Calculated properties

We ran MS-B86bl on CuO (space group P42/mmc) and found that its theoretical band gap is 0.00 eV. When rhombohedral Ta2NbMo3 (space group R-3m) is calculated with DFT-HSE06, the density of states within about 0.2 eV of the Fermi level is 0.475 states/eV per atom, the shear modulus (Hill average) is 85.43 GPa, the Young's modulus (Hill average) is 229.2 GPa, the elastic constant C11 is 372.9 GPa, the elastic constant C12 is 196.5 GPa and the elastic constant C13 is 166.7 GPa. We ran DFT-HSE06 on orthorhombic Y2FeSi2 (space group Immm) and found that its theoretical band gap is 0.00 eV. When monoclinic NaZn(BH4)3 (space group P21/c) is calculated with DFT-r2SCAN, the elastic constant (C46) is 1.8 GPa. When tetragonal La2Ni3IrGe4 (space group P-4m2) is calculated with DFT-r2SCAN, the mean field temperature is 147 K, the Curie Weiss temperature is 147 K and the magnon bandwidth is 281 meV. When triclinic PrMnGeO5 (space group P-1) is calculated with r2SCAN+U, the elastic constant (C45) is 7.6 GPa, the elastic constant (C46) is -1.2 GPa and the elastic constant (C56) is -2.5 GPa. When ZrTiVO (space group Immm) is calculated with DFT-PBEsol, the density of states within about 0.4 eV of the Fermi level is 0.839 states/eV per atom, the shear modulus (Hill average) is 43.82 GPa, the Young's modulus (Hill average) is 121.1 GPa, the highest zone-centre vibration of the computed cell is 531.5 cm⁻¹, the energy of mixing from ZrTi2O and ZrV2O in the Cmmm structure is -2.429 meV/atom and the Poisson's ratio (Hill average) is 0.382. When monoclinic La3Zn2Al4 (space group C2/m) is calculated with DFT-r2SCAN, the states at the Fermi level per eV per atom of its element (La 5d) is 1.00, the states at the Fermi level per eV per atom of its element (La 4f) is 0.065, the states at the Fermi level per eV per atom of its element (Zn 3d) is 0.013 and the states at the Fermi level per eV per atom of its element (Al 3p) is 0.40. We ran r2SCAN+rVV10 on rhombohedral CsLi2SbI6 (space group R-3) and found that its electron mass (in the ab plane) is 2.6 m_e and its electron mass (along c) is 2.6 m_e. We ran r2SCAN+SOC on electrons in SmTe2 (space group P4/nmm) (remark: The undoped crystal's own electrons and holes change the coefficient by 10 μV/K or more up to 10²⁰ per cm³ at 300 K, up to 10²¹ at 600 K and up to 10²¹ at 900 K, and the second set's often at heavier doping and lower temperature too. Those values, of which some even have their sign reversed, hang on the overlap, and on giving electrons and holes the same relaxation time. r2SCAN can close a real gap) and found that its highest power factor over relaxation time (300 K) is 0.0083 ×10¹⁰ W/(m K² s). We ran r2SCAN+U on monoclinic Ba2MnO3 (space group C2/c) and found that its magnetic moment is 0.00 μB per atom. When cubic Fr2LiMoBr6 (space group Fm-3m) is calculated with DFT-HSE06, the theoretical least direct gap is 2.98 eV. We ran r2SCAN+rVV10 on RuAl(110) on an OsO2(110) substrate (remark: this method failed its lab check) and found that its work of separation is 2.71 J/m², its work of adhesion (at most twice the metal's surface energy) is 2.71 J/m² and its contact angle is 90 degrees. When monoclinic Na2Mn(NH2)4 (space group P21/c) is calculated with DFT-r2SCAN, the energy above hull is 8 meV/atom, the cohesive energy is 3.28 eV/atom and the density is 1.96 g/cm³. Experimentally, it has a density of 1.89 g/cm³ (single crystal, X-ray density, X-ray diffraction). We ran r2SCAN+U on tetragonal cerium orthotantalate (space group I41/a) and found that its energy above hull is 17 meV/atom and its density is 7.70 g/cm³. When orthorhombic Y3Cu (space group Pnma) is calculated with DFT-r2SCAN, the states at the Fermi level per eV per atom of its element (Y 4d) is 1.06 and the states at the Fermi level per eV per atom of its element (Cu 3d) is 0.078.